r²SCAN+SOC gives tetragonal Ta3Cr intermetallic (P4/mmm) a conventional cell volume (Z = 1) of 65.57 Å³.
GGA-PBEsol predicts that stannite Cu2ZnGeS4 (I-42m) has a unit-cell volume (16 atoms) of 292.9 Å³.
PET-OMAD-S (machine-learned potential) gives trigonal SiC (P3m1) a unit cell volume (6 atoms) of 64.28 Å³.
r²SCAN+rVV10 gives tetragonal palladium cadmium arsenide (Pd5CdAs) (P4/mmm) a volume of the conventional unit cell of 112.4 Å³ and a number of atoms in the cell of 7.
PBEsol+D3(BJ) gives AlGaF6 (R-3) a cell volume V (hexagonal axes) of 252.8 Å³ and a number of formula units Z of 3.
r²SCAN predicts that orthorhombic Mo3WPt4 intermetallic (Fmm2) has a conventional cell volume (32 atoms) of 486.5 Å³.
HSE predicts that tetragonal calcium gallium niobium oxide (Ca2GaNbO6) (I4/m) has a conventional cell volume of 230.6 Å³ and a number of atoms in the cell of 20.
r²SCAN predicts that hexagonal La3Mg3PdAu2 intermetallic (P-62m) has a cell volume (9 atoms) of 225.4 Å³ and a volume per atom of 25.04 Å³.
GGA-PBEsol gives hexagonal NaZnBi intermetallic (P63mc) a unit-cell volume (Z = 2) of 144.2 Å³.
r²SCAN predicts that monoclinic lanthanum lutetium bismuth oxide (LaLu2BiO6) (P21/m) has a unit cell volume (20 atoms) of 291.0 Å³.
r²SCAN gives orthorhombic potassium sodium silver oxide (KNa2AgO2) (Pnnm) a volume of the conventional unit cell of 215.4 Å³ and a number of formula units Z of 2.
r²SCAN gives cubic cesium thallium copper fluoride (Cs2TlCuF6) (Fm-3m) a unit cell volume (40 atoms) of 734.8 Å³.